Computed values

Calculations on ZrSiC2 in P3m1 (+2.4% biaxial strain in the (0001) plane) with r2SCAN meta-GGA yield a strain normal to the (0001) plane of -2.512 %.